Calculated properties

MS2 run on tetragonal MgInI2Cl [P4/mmm] finished: computed band gap Eg = 2.35 eV
r²SCAN run on tetragonal CrCo5P [P4/mmm] finished: imaginary part of the interband dielectric function at 0.5 eV = 68, imaginary part of the interband dielectric function at 0.75 eV = 65, imaginary part of the interband dielectric function at 1 eV = 49, imaginary part of the interband dielectric function at 1.25 eV = 46, imaginary part of the interband dielectric function at 1.5 eV = 39, imaginary part of the interband dielectric function at 2 eV = 36
r2SCAN+rVV10 run on rhombohedral silver hexachlororhenate(IV) (Ag2ReCl6) [R-3] finished: magnetic moment per atom = 0.00 μB per atom
r²SCAN run on Ti3IrPd2 [P4/mmm] finished: mean Bader basin volume V_Bader of Ti = 10.2 Å^3, mean Bader basin volume V_Bader of Ir = 20.8 Å^3, mean Bader basin volume V_Bader of Pd = 20.3 Å^3
PET-OMat-S (machine-learned potential) run on tetragonal yttrium dicarbide, +2% [110] uniaxial strain, lateral dimensions fixed finished: E(ε) − E(0) = 3.201 meV atom⁻¹, uniaxial stress (tension positive) = 3.565 GPa
r²SCAN run on hexagonal Tb3CuSiS7 [P63] (remark: signs depend on the cell's orientation) finished: piezoelectric coefficient d14 = -1.9 pC/N, piezoelectric coefficient d15 = -6.9 pC/N, piezoelectric coefficient d31 = -9.9 pC/N, piezoelectric coefficient d33 = 24.3 pC/N
r²SCAN run on LaVO4 [P21/c] finished: average La Bader charge = 2.28 e, average V Bader charge = 2.25 e, average O Bader charge = -1.13 e
r2SCAN+rVV10 run on Sn2WO5 [P21/c] finished: elastic tensor component C44 = 18.4 GPa, elastic tensor component C55 = 26.3 GPa, elastic tensor component C66 = 5.0 GPa, elastic tensor component C15 = -10.1 GPa, elastic tensor component C25 = -5.3 GPa, elastic tensor component C35 = -12.0 GPa